Simulation summary

We ran r²SCAN on BaMg2Sb2 [P-3m1] and found that its r2SCAN high-frequency relative permittivity is 8.76. We ran r²SCAN on CaCuSeF [P4/nmm] and found that its r2SCAN high-frequency relative permittivity is 5.61.